Simulation summary

Q: What does r2SCAN give for CaCdPd [Pnma, no. 62]?
A: The ħω_p (intraband, unscreened) is 4.75 eV, the minimum unscreened plasma energy over polarizations is 4.53 eV, the lowest-energy plasmon is 7.73 eV, the localized surface plasmon resonance quality factor −ε1/ε2 at 633 nm is 0.78, the absorptance averaged over the solar spectrum in the opaque limit is 33 % and the visible light transmittance of a 10 nm film is 37 %.

Task: estimate the r2SCAN result for CaCuGe2 [Cmcm].
Answer: ħω_p (intraband, unscreened) 4.98 eV, minimum unscreened plasma energy over polarizations 1.96 eV, lowest-energy plasmon 14.90 eV, absorptance averaged over the solar spectrum in the opaque limit 43 %, visible light transmittance of a 10 nm film 35 % and hyperbolic window width 0.00 eV

Q: What does r2SCAN give for Cr5Os [P4/mmm]?
A: The ħω_p (intraband, unscreened) is 2.87 eV, the minimum unscreened plasma energy over polarizations is 2.28 eV, the lowest-energy plasmon is 12.80 eV, the absorptance averaged over the solar spectrum in the opaque limit is 44 %, the visible light transmittance of a 10 nm film is 11 % and the hyperbolic window width is 0.00 eV.

Q: What does r2SCAN give for AlAu4Ba2Sn3 [P-4m2, no. 115]?
A: The ħω_p (intraband, unscreened) is 4.87 eV, the minimum unscreened plasma energy over polarizations is 4.14 eV, the lowest-energy plasmon is 11.05 eV, the localized surface plasmon resonance quality factor −ε1/ε2 at 633 nm is 0.13, the absorptance averaged over the solar spectrum in the opaque limit is 40 % and the visible light transmittance of a 10 nm film is 28 %.

Q: What does r2SCAN give for ordered Hf0.5Zr0.5Ni [Amm2, no. 38]?
A: The ħω_p (intraband, unscreened) is 3.72 eV, the minimum unscreened plasma energy over polarizations is 3.36 eV, the lowest-energy plasmon is 15.67 eV, the localized surface plasmon resonance quality factor −ε1/ε2 at 633 nm is 0.02, the absorptance averaged over the solar spectrum in the opaque limit is 41 % and the visible light transmittance of a 10 nm film is 23 %.

Q: What does r2SCAN give for Al3Pt12Sb [P4/mmm, no. 123]?
A: The ħω_p (intraband, unscreened) is 2.38 eV, the minimum unscreened plasma energy over polarizations is 1.36 eV, the lowest-energy plasmon is 19.01 eV, the absorptance averaged over the solar spectrum in the opaque limit is 41 %, the visible light transmittance of a 10 nm film is 11 % and the hyperbolic window width is 0.00 eV.

Q: What does r2SCAN give for AcAl2 [P6/mmm, no. 191]?
A: The ħω_p (intraband, unscreened) is 3.68 eV, the minimum unscreened plasma energy over polarizations is 3.24 eV, the lowest-energy plasmon is 11.93 eV, the absorptance averaged over the solar spectrum in the opaque limit is 50 %, the visible light transmittance of a 10 nm film is 23 % and the hyperbolic window width is 0.00 eV.

Task: estimate the r2SCAN+rVV10 result for Bi2FeHo6 [P-62m, no. 189].
Answer: ħω_p (intraband, unscreened) 1.89 eV, minimum unscreened plasma energy over polarizations 1.77 eV, lowest-energy plasmon 14.07 eV, absorptance averaged over the solar spectrum in the opaque limit 51 %, visible light transmittance of a 10 nm film 34 % and hyperbolic window width 0.00 eV

Q: What does r2SCAN give for Cu2Pt [I41/amd, no. 141]?
A: The ħω_p (intraband, unscreened) is 5.01 eV, the minimum unscreened plasma energy over polarizations is 4.13 eV, the localized surface plasmon resonance quality factor −ε1/ε2 at 633 nm is 0.61, the absorptance averaged over the solar spectrum in the opaque limit is 31 %, the visible light transmittance of a 10 nm film is 23 % and the hyperbolic window width is 0.00 eV.

Task: estimate the r2SCAN result for Mo8TaV3 [Cmmm, no. 65].
Answer: ħω_p (intraband, unscreened) 6.33 eV, minimum unscreened plasma energy over polarizations 5.28 eV, lowest-energy plasmon 11.04 eV, localized surface plasmon resonance quality factor −ε1/ε2 at 633 nm 0.11, absorptance averaged over the solar spectrum in the opaque limit 33 % and visible light transmittance of a 10 nm film 15 %

Task: estimate the r2SCAN result for GeIrZr [Pnma, no. 62].
Answer: ħω_p (intraband, unscreened) 2.95 eV, minimum unscreened plasma energy over polarizations 2.59 eV, lowest-energy plasmon 20.87 eV, absorptance averaged over the solar spectrum in the opaque limit 50 %, visible light transmittance of a 10 nm film 23 % and hyperbolic window width 0.00 eV

Q: What does r2SCAN give for CuInSn4 [C2/c, no. 15]?
A: The ħω_p (intraband, unscreened) is 5.87 eV, the minimum unscreened plasma energy over polarizations is 5.22 eV, the lowest-energy plasmon is 12.93 eV, the localized surface plasmon resonance quality factor −ε1/ε2 at 633 nm is 1.1, the absorptance averaged over the solar spectrum in the opaque limit is 18 % and the visible light transmittance of a 10 nm film is 13 %.

Task: estimate the r2SCAN result for NiAs-type CuSn.
Answer: ħω_p (intraband, unscreened) 8.26 eV, minimum unscreened plasma energy over polarizations 7.66 eV, lowest-energy plasmon 14.49 eV, localized surface plasmon resonance quality factor −ε1/ε2 at 633 nm 1.0, absorptance averaged over the solar spectrum in the opaque limit 21 % and visible light transmittance of a 10 nm film 15 %

Q: What does r2SCAN give for IrMg2Si [P63/mmc, no. 194]?
A: The ħω_p (intraband, unscreened) is 5.20 eV, the minimum unscreened plasma energy over polarizations is 1.05 eV, the lowest-energy plasmon is 17.52 eV, the absorptance averaged over the solar spectrum in the opaque limit is 48 % and the hyperbolic window width is 0.61 eV.

Q: What does r2SCAN give for CaRh3Si2 [P6/mmm, no. 191]?
A: The ħω_p (intraband, unscreened) is 5.80 eV, the minimum unscreened plasma energy over polarizations is 3.26 eV, the lowest-energy plasmon is 18.72 eV, the localized surface plasmon resonance quality factor −ε1/ε2 at 633 nm is 0.28, the absorptance averaged over the solar spectrum in the opaque limit is 38 % and the visible light transmittance of a 10 nm film is 29 %.

Task: estimate the r2SCAN result for Hf2P2Pd [P63/mmc, no. 194].
Answer: ħω_p (intraband, unscreened) 2.79 eV, minimum unscreened plasma energy over polarizations 2.68 eV, lowest-energy plasmon 19.29 eV, absorptance averaged over the solar spectrum in the opaque limit 46 %, visible light transmittance of a 10 nm film 24 % and hyperbolic window width 0.00 eV